Computed values

## CuGaSiSe$_4$ (I$\bar{4}$)
r2SCAN+rVV10 results
ρ$_{calc}$: 5.07 g/cc
ΔE vs. competing phases: 0 meV per atom
cohesive energy (E$_{coh}$): 3.79 eV/atom
measured: CuGaSiSe4 (tetragonal): density 4.74 g/cm³

## YTiGe (P4/nmm)
r2SCAN+rVV10 results
ρ$_{calc}$: 5.55 g/cc
ΔE vs. competing phases: -49 meV per atom
cohesive energy (E$_{coh}$): 5.27 eV/atom
Fermi-level density of states: 0.37 per eV per atom

## NiTi3N4 (Pm-3m)
r²SCAN results
ρ$_{calc}$: 5.77 g/cc
cohesive energy (E$_{coh}$): 6.20 eV/atom
Fermi-level density of states: 0.23 per eV per atom

## AsTeI (P2$_1$/m)
r2SCAN+D4 results
ρ$_{calc}$: 5.47 g/cc
ΔE vs. competing phases: -30 meV per atom

## RbNaSeO$_3$ (P6$_3$mc)
r2SCAN+rVV10 results
ρ$_{calc}$: 3.95 g/cc
ΔE vs. competing phases: 27 meV per atom
cohesive energy (E$_{coh}$): 3.80 eV/atom

## tetragonal yttrium oxyhydroxide
PBE results
ρ$_{calc}$: 4.72 g/cc
ΔE vs. competing phases: -8 meV per atom
cohesive energy (E$_{coh}$): 5.82 eV/atom

## YAgS$_2$ (P$\bar{3}$m1)
r2SCAN+rVV10 results
ρ$_{calc}$: 5.10 g/cc
ΔE vs. competing phases: 40 meV per atom
cohesive energy (E$_{coh}$): 4.95 eV/atom

## VOs8 (I4/mmm)
r²SCAN results
ρ$_{calc}$: 20.72 g/cc
ΔE vs. competing phases: 141 meV per atom
cohesive energy (E$_{coh}$): 7.67 eV/atom
Fermi-level density of states: 0.88 per eV per atom